First-principles data

r2SCAN+rVV10 predicts that Ag9Au4Li3Te8 (space group C2, no. 5) has a Young's modulus of 37 GPa.

r2SCAN predicts that Fe4GdSi4 (space group P4/nmm, no. 129) has a Young's modulus of 269 GPa.

r2SCAN+rVV10 predicts that Ba2Cl2Cu3O4 (space group I4/mmm, no. 139) has a Young's modulus of 70 GPa.

r2SCAN predicts that NbW8Mo (space group R3m) has a Young's modulus of 372 GPa.